Simulation summary

[DD-r2SCANH with spin-orbit coupling] CaZn(SCN)4 [I-4]: excess of the smallest direct bandgap over the fundamental bandgap at the DD-r2SCANH level = 0.32 eV
[DD-r2SCANH with spin-orbit coupling] alpha-SnSe [Pnma]: excess of the smallest direct bandgap over the fundamental bandgap at the DD-r2SCANH level = 0.08 eV
[DD-r2SCANH] MgB2C2 [Pnnm]: excess of the smallest direct bandgap over the fundamental bandgap at the DD-r2SCANH level = 0.44 eV
[DD-r2SCANH with spin-orbit coupling] LaHCl2 [P63/mmc]: excess of the smallest direct bandgap over the fundamental bandgap at the DD-r2SCANH level = 0.11 eV
[DD-r2SCANH] Li2Ca2O3 [R-3m]: excess of the smallest direct bandgap over the fundamental bandgap at the DD-r2SCANH level = 0.42 eV
[DD-r2SCANH with spin-orbit coupling] BaHf2O5 [I4/mcm]: excess of the smallest direct bandgap over the fundamental bandgap at the DD-r2SCANH level = 0.08 eV
[DD-r2SCANH with spin-orbit coupling] YSeI [Pmmn]: excess of the smallest direct bandgap over the fundamental bandgap at the DD-r2SCANH level = 0.02 eV
[DD-r2SCANH with spin-orbit coupling] TlScF4 [C2/c]: excess of the smallest direct bandgap over the fundamental bandgap at the DD-r2SCANH level = 0.14 eV
[DD-r2SCANH with spin-orbit coupling] scheelite-type CaZnF4: excess of the smallest direct bandgap over the fundamental bandgap at the DD-r2SCANH level = 0.00 eV
[DD-r2SCANH with spin-orbit coupling] Li2CuPO4 [Pmn21]: excess of the smallest direct bandgap over the fundamental bandgap at the DD-r2SCANH level = 0.29 eV
[DD-r2SCANH with spin-orbit coupling] sodium tin trichloride [Pnma]: excess of the smallest direct bandgap over the fundamental bandgap at the DD-r2SCANH level = 0.08 eV
[DD-r2SCANH with spin-orbit coupling] KCuTe [P63/mmc]: excess of the smallest direct bandgap over the fundamental bandgap at the DD-r2SCANH level = 0.00 eV
[DD-r2SCANH with spin-orbit coupling] zinc sulphate [P-1]: excess of the smallest direct bandgap over the fundamental bandgap at the DD-r2SCANH level = 0.00 eV
[DD-r2SCANH with spin-orbit coupling] barium zirconium borate [R-3m]: excess of the smallest direct bandgap over the fundamental bandgap at the DD-r2SCANH level = 0.00 eV
[DD-r2SCANH with spin-orbit coupling] Cd5Se4I2 [P-4m2]: excess of the smallest direct bandgap over the fundamental bandgap at the DD-r2SCANH level = 0.00 eV
[DD-r2SCANH with spin-orbit coupling] Pd3S4Br2 [C2/m]: excess of the smallest direct bandgap over the fundamental bandgap at the DD-r2SCANH level = 0.30 eV